Compound, Space group, Theory, Electron Frohlich coupling, Electron polaron binding [meV], Electron polaron mass [m_e]
trigonal S4SeZn5, P3m1, r²SCAN, 0.510, 20, 0.20